BaLaS₂Cl in No. 129 | PET-MAD-S 1.6 (machine-learned potential) | formation energy from the elements -2.49 eV atom⁻¹
Mn₂Ni₂PdCu in No. 139 | PBEsol | formation energy from the elements -0.01 eV atom⁻¹
Fr₂Rb₂Cu₃AgTe₄ in No. 8 | r2SCAN | formation energy from the elements -0.68 eV atom⁻¹
InAl4As5 in P21 | r2SCAN+rVV10 | formation energy from the elements -0.55 eV atom⁻¹